Simulation summary

C14H15IO4S (P-1, #2)
functional: r²SCAN+rVV10
distance to the convex hull: 216 meV per atom
cohesive energy of the solid: 4.76 eV/atom
density ρ: 1.88 g cm⁻³
heat of formation with spin-orbit effects included: -0.221 eV/atom

Cs-Ag-Bi compound Cs2AgBi (Cmcm, #63)
functional: r²SCAN+rVV10
distance to the convex hull: 0.0 meV per atom
cohesive energy of the solid: 2.25 eV/atom
density ρ: 5.69 g cm⁻³
heat of formation with spin-orbit effects included: -0.417 eV/atom

lead protactinium selenide (PbPa2Se6) (P-31m, #162)
functional: r²SCAN+rVV10
distance to the convex hull: 43 meV per atom
cohesive energy of the solid: 4.94 eV/atom
density ρ: 6.77 g cm⁻³
heat of formation with spin-orbit effects included: -1.261 eV/atom

potassium sodium gallium antimonide (K2NaGaSb2) (Ibam, #72)
functional: r²SCAN+rVV10
distance to the convex hull: 0.0 meV per atom
cohesive energy of the solid: 2.50 eV/atom
density ρ: 3.59 g cm⁻³
heat of formation with spin-orbit effects included: -0.563 eV/atom

indium gallium fluoride (In3Ga2F9) (R-3c, #167)
functional: r2SCAN meta-GGA
distance to the convex hull: 67 meV per atom
cohesive energy of the solid: 3.88 eV/atom
density ρ: 4.72 g cm⁻³

Ca2PO3N (Pnma)
functional: r2SCAN meta-GGA
distance to the convex hull: 0.0 meV per atom
cohesive energy of the solid: 5.63 eV/atom
density ρ: 3.33 g cm⁻³

potassium vanadium chloride (K3VCl6) (P2_1/c, #14)
functional: r²SCAN+U+rVV10
distance to the convex hull: 23 meV per atom
density ρ: 2.31 g cm⁻³

C10H8N2OS2 (P-1)
functional: r²SCAN+rVV10
distance to the convex hull: 285 meV per atom
cohesive energy of the solid: 4.98 eV/atom
density ρ: 1.63 g cm⁻³

SrV2O(PO4)2 (Pnma, #62)
functional: r²SCAN+U
distance to the convex hull: 0.0 meV per atom
density ρ: 3.73 g cm⁻³

rubidium gallium sulfide (RbGaS2) (C2/c, #15)
functional: r²SCAN+rVV10
distance to the convex hull: 0.0 meV per atom
cohesive energy of the solid: 3.76 eV/atom
density ρ: 3.51 g cm⁻³

silver zinc aluminum sulfide (AgZn2AlS4) (I-42m, #121)
functional: r2SCAN meta-GGA
distance to the convex hull: 13 meV per atom
cohesive energy of the solid: 3.59 eV/atom
density ρ: 4.01 g cm⁻³

C16H12N2O8 (P-1, #2)
functional: r²SCAN+rVV10
distance to the convex hull: 406 meV per atom
cohesive energy of the solid: 5.08 eV/atom
density ρ: 1.67 g cm⁻³

C13H15NO4 (P-1, #2)
functional: r²SCAN+rVV10
distance to the convex hull: 244 meV per atom
cohesive energy of the solid: 4.82 eV/atom
density ρ: 1.42 g cm⁻³

sodium barium neptunium oxide (Na3Ba2NpO6) (C2/m, #12)
functional: r2SCAN meta-GGA
distance to the convex hull: 47 meV per atom
cohesive energy of the solid: 4.97 eV/atom
density ρ: 5.49 g cm⁻³
heat of formation with spin-orbit effects included: -2.593 eV/atom

C3H6CdO6 (C2/c, #15)
functional: r²SCAN+rVV10
distance to the convex hull: 75 meV per atom
cohesive energy of the solid: 4.48 eV/atom
density ρ: 2.70 g cm⁻³

potassium cerium actinium oxide (K4CeAc3O8) (R-3m, #166)
functional: r²SCAN+U
distance to the convex hull: 7 meV per atom
density ρ: 5.85 g cm⁻³

cesium thallium tin chloride (CsTlSn2Cl6) (C2/c, #15)
functional: r²SCAN+rVV10
distance to the convex hull: 36 meV per atom
cohesive energy of the solid: 3.24 eV/atom
density ρ: 4.02 g cm⁻³
heat of formation with spin-orbit effects included: -1.422 eV/atom

sodium uranium titanium oxide (NaUTiO5) (C2/c, #15)
functional: r²SCAN+U
distance to the convex hull: 37 meV per atom
density ρ: 5.02 g cm⁻³

KSbBr2F4 (P42/m)
functional: r2SCAN meta-GGA
distance to the convex hull: 26 meV per atom
cohesive energy of the solid: 3.32 eV/atom
density ρ: 3.14 g cm⁻³
heat of formation with spin-orbit effects included: -2.116 eV/atom

In2HfBr5Cl (I4mm, #107)
functional: r²SCAN+rVV10
distance to the convex hull: 12 meV per atom
cohesive energy of the solid: 3.61 eV/atom
density ρ: 5.03 g cm⁻³
heat of formation with spin-orbit effects included: -1.301 eV/atom

potassium cerium neptunium sulfide (K2CeNp2S6) (C2/m, #12)
functional: r²SCAN+rVV10
distance to the convex hull: 38 meV per atom
cohesive energy of the solid: 5.11 eV/atom
density ρ: 4.60 g cm⁻³
heat of formation with spin-orbit effects included: -1.947 eV/atom

Rb2PdHBr6 (C2/m)
functional: r²SCAN+rVV10
distance to the convex hull: 41 meV per atom
cohesive energy of the solid: 2.74 eV/atom
density ρ: 4.47 g cm⁻³

CmOCl (P4/nmm, #129)
functional: r2SCAN meta-GGA
distance to the convex hull: 0.0 meV per atom
cohesive energy of the solid: 5.91 eV/atom
density ρ: 9.14 g cm⁻³
net magnetisation: 0.00 μB per formula unit
heat of formation with spin-orbit effects included: -3.240 eV/atom

calcium tantalum molybdenum oxide (Ca2TaMoO6) (P2_1/m, #11)
functional: r²SCAN+U
distance to the convex hull: 0.0 meV per atom
density ρ: 6.14 g cm⁻³
heat of formation with spin-orbit effects included: -3.075 eV/atom

strontium germanate (SrGeO3) (P2_12_12_1, #19)
functional: r2SCAN meta-GGA
distance to the convex hull: 38 meV per atom
cohesive energy of the solid: 5.32 eV/atom
density ρ: 4.61 g cm⁻³
expt.: SrGeO3 (triclinic, P-1): density 4.47 g/cm³ (direct density measurement)

BaSrSiO4 (P212121)
functional: r2SCAN meta-GGA
distance to the convex hull: 0.0 meV per atom
cohesive energy of the solid: 6.13 eV/atom
density ρ: 5.08 g cm⁻³

copper(II) hexafluorozirconate (CuZrF6) (C2/m, #12)
functional: r2SCAN meta-GGA
distance to the convex hull: 49 meV per atom
cohesive energy of the solid: 5.02 eV/atom
density ρ: 3.52 g cm⁻³

barium tantalum sulfide (Ba2Ta2S7) (C2/m, #12)
functional: r²SCAN+rVV10
distance to the convex hull: 178 meV per atom
cohesive energy of the solid: 5.38 eV/atom
density ρ: 4.05 g cm⁻³
heat of formation with spin-orbit effects included: -1.497 eV/atom

AuRu2O3F6 (Cm, #8)
functional: r2SCAN meta-GGA
distance to the convex hull: 56 meV per atom
cohesive energy of the solid: 3.87 eV/atom
density ρ: 5.34 g cm⁻³
heat of formation with spin-orbit effects included: -1.386 eV/atom

NiIn2GeO6 (R3, #146)
functional: r²SCAN+U
distance to the convex hull: 51 meV per atom
density ρ: 6.92 g cm⁻³

radium platinum plutonium oxide (Ra2PtPuO6) (Fm-3m, #225)
functional: r2SCAN meta-GGA
distance to the convex hull: 0.0 meV per atom
cohesive energy of the solid: 5.38 eV/atom
density ρ: 10.68 g cm⁻³
heat of formation with spin-orbit effects included: -2.517 eV/atom

antimony pentafluoride (SbF5) (C2/c, #15)
functional: r²SCAN+rVV10
distance to the convex hull: 0.0 meV per atom
cohesive energy of the solid: 3.64 eV/atom
density ρ: 4.49 g cm⁻³
heat of formation with spin-orbit effects included: -2.427 eV/atom